DFT results

* Rh2Sb in Fm-3m: PBEsol lowest optical phonon at the zone centre (negative if imaginary) 199.0 cm⁻¹, mean linear thermal expansion coefficient at 300 K 7.393 10⁻⁶/K, mean Grüneisen parameter at 300 K 1.809, heat capacity at constant pressure at 300 K 72.21 J/(mol K), entropy at 298.15 K 99.96 J/(mol K)
* TaAl in Cmmm: r2SCAN lowest optical phonon at the zone centre (negative if imaginary) 199.4 cm⁻¹, mean linear thermal expansion coefficient at 300 K 7.149 10⁻⁶/K, mean Grüneisen parameter at 300 K 1.555, heat capacity at constant pressure at 300 K 46.32 J/(mol K), entropy at 298.15 K 58.04 J/(mol K) [expt.: TaAl (phase not stated): linear thermal expansion coefficient = 11.43 10⁻⁶/K]